Calculated properties

Within r²SCAN, a dilute Mn impurity in AlTiN2 in R-3m, #166 is found to have a solution energy of Mn of -0.42 eV, a Mn dissolution enthalpy under solute-saturated conditions of -0.13 eV and a lattice volume change per dissolved manganese atom of 4.0 Å³.